{"formula": "zinc scandium nitride ZnSc4N3", "sg": "P63/mmc", "xc": "r2SCAN", "unscreened Drude plasma energy [eV]": 3.05, "lowest principal unscreened plasma frequency [eV]": 1.25, "lowest plasmon excitation energy [eV]": 1.92, "optical transparency window width ΔE above the plasmon [eV]": 0.00, "negative of the ratio of the real to the imaginary part of the permittivity at 633 nm": 0.07, "solar absorptance αs (opaque) [%]": 52}
{"formula": "tantalum ruthenium phosphide TaRu2P", "sg": "Pnma", "xc": "r2SCAN", "unscreened Drude plasma energy [eV]": 2.13, "lowest principal unscreened plasma frequency [eV]": 1.96, "solar absorptance αs (opaque) [%]": 44, "daylight transmittance of a 10 nm film [%]": 12, "width of the hyperbolic frequency range [eV]": 0.00, "interband ε2 averaged over 800–2500 nm": 21}
{"formula": "Ti2IrPdCu2In2", "sg": "P-4m2", "xc": "r2SCAN", "unscreened Drude plasma energy [eV]": 3.01, "lowest plasmon excitation energy [eV]": 13.53, "solar absorptance αs (opaque) [%]": 48, "daylight transmittance of a 10 nm film [%]": 28, "width of the hyperbolic frequency range [eV]": 0.00, "interband ε2 averaged over 800–2500 nm": 25}
{"formula": "V-W compound V3W", "sg": "Fm-3m", "xc": "r2SCAN", "unscreened Drude plasma energy [eV]": 5.34, "lowest plasmon excitation energy [eV]": 10.86, "solar absorptance αs (opaque) [%]": 37, "daylight transmittance of a 10 nm film [%]": 19, "interband ε2 averaged over 800–2500 nm": 49}
{"formula": "Ta-Co-Cu compound Ta4CoCu", "sg": "P4/mcc", "xc": "r2SCAN", "unscreened Drude plasma energy [eV]": 3.29, "lowest principal unscreened plasma frequency [eV]": 3.08, "lowest plasmon excitation energy [eV]": 8.84, "solar absorptance αs (opaque) [%]": 40, "daylight transmittance of a 10 nm film [%]": 18, "width of the hyperbolic frequency range [eV]": 0.00}
{"formula": "Ta-Ni-Ru compound TaNi2Ru", "sg": "P4/mmm", "xc": "r2SCAN", "unscreened Drude plasma energy [eV]": 4.03, "lowest principal unscreened plasma frequency [eV]": 3.61, "lowest plasmon excitation energy [eV]": 15.85, "solar absorptance αs (opaque) [%]": 37, "daylight transmittance of a 10 nm film [%]": 9, "width of the hyperbolic frequency range [eV]": 0.00}
{"formula": "strontium palladium aluminum germanide Sr2Pd3AlGe4", "sg": "P-4m2", "xc": "r2SCAN", "unscreened Drude plasma energy [eV]": 4.80, "lowest principal unscreened plasma frequency [eV]": 3.26, "lowest plasmon excitation energy [eV]": 13.21, "negative of the ratio of the real to the imaginary part of the permittivity at 633 nm": 0.54, "solar absorptance αs (opaque) [%]": 39, "daylight transmittance of a 10 nm film [%]": 43}
{"formula": "Y-Mg-Pd compound Y2MgPd3", "sg": "P-3m1", "xc": "r2SCAN", "unscreened Drude plasma energy [eV]": 4.64, "lowest plasmon excitation energy [eV]": 11.36, "negative of the ratio of the real to the imaginary part of the permittivity at 633 nm": 1.7, "solar absorptance αs (opaque) [%]": 31, "daylight transmittance of a 10 nm film [%]": 56, "width of the hyperbolic frequency range [eV]": 0.00}
{"formula": "niobium nickel silicide NbNi3Si2", "sg": "C2/m", "xc": "r2SCAN", "unscreened Drude plasma energy [eV]": 1.93, "lowest principal unscreened plasma frequency [eV]": 1.70, "lowest plasmon excitation energy [eV]": 20.16, "solar absorptance αs (opaque) [%]": 47, "daylight transmittance of a 10 nm film [%]": 23, "width of the hyperbolic frequency range [eV]": 0.00}
{"formula": "strontium germanide SrGe3", "sg": "I4/mmm", "xc": "r2SCAN", "unscreened Drude plasma energy [eV]": 4.86, "lowest principal unscreened plasma frequency [eV]": 2.54, "lowest plasmon excitation energy [eV]": 14.29, "negative of the ratio of the real to the imaginary part of the permittivity at 633 nm": 0.38, "solar absorptance αs (opaque) [%]": 34}
{"formula": "barium gallium tin germanide Ba2Ga4SnGe3", "sg": "P-4m2", "xc": "r2SCAN", "unscreened Drude plasma energy [eV]": 5.51, "lowest principal unscreened plasma frequency [eV]": 1.58, "lowest plasmon excitation energy [eV]": 12.06, "solar absorptance αs (opaque) [%]": 38, "daylight transmittance of a 10 nm film [%]": 18, "width of the hyperbolic frequency range [eV]": 0.69}
{"formula": "Pu-Ni-Ir compound PuNiIr", "sg": "Imma", "xc": "r2SCAN", "unscreened Drude plasma energy [eV]": 3.05, "lowest principal unscreened plasma frequency [eV]": 2.83, "lowest plasmon excitation energy [eV]": 14.36, "negative of the ratio of the real to the imaginary part of the permittivity at 633 nm": 0.32, "solar absorptance αs (opaque) [%]": 37, "daylight transmittance of a 10 nm film [%]": 20}
{"formula": "Sr-Cu-Ga compound SrCu5Ga7", "sg": "Imm2", "xc": "r2SCAN", "unscreened Drude plasma energy [eV]": 5.34, "lowest principal unscreened plasma frequency [eV]": 5.18, "lowest plasmon excitation energy [eV]": 14.24, "negative of the ratio of the real to the imaginary part of the permittivity at 633 nm": 0.48, "solar absorptance αs (opaque) [%]": 29, "daylight transmittance of a 10 nm film [%]": 14}
{"formula": "ScMgAgAl", "sg": "F-43m", "xc": "r2SCAN", "unscreened Drude plasma energy [eV]": 5.23, "lowest plasmon excitation energy [eV]": 12.52, "negative of the ratio of the real to the imaginary part of the permittivity at 633 nm": 0.21, "solar absorptance αs (opaque) [%]": 42, "daylight transmittance of a 10 nm film [%]": 36, "interband ε2 averaged over 800–2500 nm": 24}
{"formula": "Y5CuPb3", "sg": "P63/mcm", "xc": "r2SCAN", "unscreened Drude plasma energy [eV]": 2.19, "lowest principal unscreened plasma frequency [eV]": 1.64, "lowest plasmon excitation energy [eV]": 13.37, "solar absorptance αs (opaque) [%]": 50, "daylight transmittance of a 10 nm film [%]": 27, "width of the hyperbolic frequency range [eV]": 0.00}
{"formula": "HfTiCAs", "sg": "P-3m1", "xc": "r2SCAN", "unscreened Drude plasma energy [eV]": 4.07, "lowest principal unscreened plasma frequency [eV]": 2.61, "lowest plasmon excitation energy [eV]": 20.49, "solar absorptance αs (opaque) [%]": 51, "daylight transmittance of a 10 nm film [%]": 26, "width of the hyperbolic frequency range [eV]": 0.09}
{"formula": "La3Pd8Cu", "sg": "R3m", "xc": "r2SCAN", "unscreened Drude plasma energy [eV]": 1.99, "lowest principal unscreened plasma frequency [eV]": 1.71, "lowest plasmon excitation energy [eV]": 9.81, "solar absorptance αs (opaque) [%]": 45, "daylight transmittance of a 10 nm film [%]": 23, "width of the hyperbolic frequency range [eV]": 0.00}
{"formula": "NiRh2Pd2", "sg": "P-3m1", "xc": "r2SCAN", "unscreened Drude plasma energy [eV]": 6.11, "lowest principal unscreened plasma frequency [eV]": 4.70, "lowest plasmon excitation energy [eV]": 8.66, "negative of the ratio of the real to the imaginary part of the permittivity at 633 nm": 0.49, "solar absorptance αs (opaque) [%]": 25, "daylight transmittance of a 10 nm film [%]": 14}
{"formula": "Ti-Mn-Ir compound Ti4MnIr", "sg": "P4/mmm", "xc": "r2SCAN", "unscreened Drude plasma energy [eV]": 3.62, "lowest principal unscreened plasma frequency [eV]": 1.47, "lowest plasmon excitation energy [eV]": 10.27, "solar absorptance αs (opaque) [%]": 42, "daylight transmittance of a 10 nm film [%]": 17, "width of the hyperbolic frequency range [eV]": 0.00}
{"formula": "Ti3Nb3GeSi2", "sg": "P-62m", "xc": "r2SCAN", "unscreened Drude plasma energy [eV]": 2.15, "lowest principal unscreened plasma frequency [eV]": 1.93, "lowest plasmon excitation energy [eV]": 19.10, "negative of the ratio of the real to the imaginary part of the permittivity at 633 nm": 0.12, "solar absorptance αs (opaque) [%]": 43, "daylight transmittance of a 10 nm film [%]": 20}
{"formula": "SrNiGe3", "sg": "I4mm", "xc": "r2SCAN", "unscreened Drude plasma energy [eV]": 4.80, "lowest principal unscreened plasma frequency [eV]": 4.07, "lowest plasmon excitation energy [eV]": 15.05, "solar absorptance αs (opaque) [%]": 41, "daylight transmittance of a 10 nm film [%]": 21, "width of the hyperbolic frequency range [eV]": 0.00}
{"formula": "PdAg4Au4", "sg": "I4/mmm", "xc": "r2SCAN", "unscreened Drude plasma energy [eV]": 6.73, "lowest principal unscreened plasma frequency [eV]": 6.21, "negative of the ratio of the real to the imaginary part of the permittivity at 633 nm": 1.4, "solar absorptance αs (opaque) [%]": 24, "daylight transmittance of a 10 nm film [%]": 43, "width of the hyperbolic frequency range [eV]": 0.00}
{"formula": "Fe-Rh-Au compound Fe2RhAu", "sg": "I4/mmm", "xc": "r2SCAN", "unscreened Drude plasma energy [eV]": 6.07, "lowest principal unscreened plasma frequency [eV]": 5.97, "negative of the ratio of the real to the imaginary part of the permittivity at 633 nm": 0.25, "solar absorptance αs (opaque) [%]": 37, "daylight transmittance of a 10 nm film [%]": 19, "width of the hyperbolic frequency range [eV]": 0.00}
{"formula": "Zr-Ir-Cu compound Zr2IrCu", "sg": "Pmc21", "xc": "r2SCAN", "unscreened Drude plasma energy [eV]": 2.93, "lowest principal unscreened plasma frequency [eV]": 2.23, "lowest plasmon excitation energy [eV]": 14.46, "solar absorptance αs (opaque) [%]": 43, "daylight transmittance of a 10 nm film [%]": 23, "width of the hyperbolic frequency range [eV]": 0.00}
{"formula": "Mn-Ni-Ir compound MnNi2Ir", "sg": "P4/mmm", "xc": "r2SCAN", "unscreened Drude plasma energy [eV]": 5.46, "lowest principal unscreened plasma frequency [eV]": 5.27, "lowest plasmon excitation energy [eV]": 23.62, "negative of the ratio of the real to the imaginary part of the permittivity at 633 nm": 0.05, "solar absorptance αs (opaque) [%]": 33, "daylight transmittance of a 10 nm film [%]": 13}
{"formula": "La-Ni-Ir compound La4NiIr3", "sg": "Pmm2", "xc": "r2SCAN", "unscreened Drude plasma energy [eV]": 3.44, "lowest principal unscreened plasma frequency [eV]": 3.11, "lowest plasmon excitation energy [eV]": 10.77, "solar absorptance αs (opaque) [%]": 42, "daylight transmittance of a 10 nm film [%]": 16, "width of the hyperbolic frequency range [eV]": 0.00}
{"formula": "lanthanum rhodium silicide LaRh3Si2", "sg": "P6/mmm", "xc": "r2SCAN", "unscreened Drude plasma energy [eV]": 4.80, "lowest principal unscreened plasma frequency [eV]": 2.82, "lowest plasmon excitation energy [eV]": 16.24, "solar absorptance αs (opaque) [%]": 41, "daylight transmittance of a 10 nm film [%]": 26, "width of the hyperbolic frequency range [eV]": 0.08}
{"formula": "TiAuGaAl", "sg": "Pmmm", "xc": "r2SCAN", "unscreened Drude plasma energy [eV]": 4.83, "lowest principal unscreened plasma frequency [eV]": 4.68, "lowest plasmon excitation energy [eV]": 16.14, "solar absorptance αs (opaque) [%]": 47, "daylight transmittance of a 10 nm film [%]": 27, "width of the hyperbolic frequency range [eV]": 0.00}
{"formula": "Ba-Pd-Zn compound BaPd2Zn", "sg": "Pmmn", "xc": "r2SCAN", "unscreened Drude plasma energy [eV]": 4.00, "lowest principal unscreened plasma frequency [eV]": 2.13, "lowest plasmon excitation energy [eV]": 6.48, "negative of the ratio of the real to the imaginary part of the permittivity at 633 nm": 0.34, "solar absorptance αs (opaque) [%]": 45, "daylight transmittance of a 10 nm film [%]": 41}
{"formula": "HoRe2", "sg": "P63/mmc", "xc": "r2SCAN", "unscreened Drude plasma energy [eV]": 4.09, "lowest principal unscreened plasma frequency [eV]": 3.90, "negative of the ratio of the real to the imaginary part of the permittivity at 633 nm": 0.27, "solar absorptance αs (opaque) [%]": 36, "daylight transmittance of a 10 nm film [%]": 18, "interband ε2 averaged over 800–2500 nm": 55}
{"formula": "Ba2LaTeO6", "sg": "I4/m", "xc": "r2SCAN", "unscreened Drude plasma energy [eV]": 1.92, "lowest principal unscreened plasma frequency [eV]": 1.86, "lowest plasmon excitation energy [eV]": 0.88, "interband absorption edge [eV]": 3.05, "optical transparency window width ΔE above the plasmon [eV]": 2.17, "solar absorptance αs (opaque) [%]": 84}
{"formula": "Sc-Zr-Au compound Sc5ZrAu4", "sg": "P4/mmm", "xc": "r2SCAN", "unscreened Drude plasma energy [eV]": 4.07, "lowest principal unscreened plasma frequency [eV]": 2.42, "lowest plasmon excitation energy [eV]": 12.35, "negative of the ratio of the real to the imaginary part of the permittivity at 633 nm": 0.47, "solar absorptance αs (opaque) [%]": 40, "daylight transmittance of a 10 nm film [%]": 44}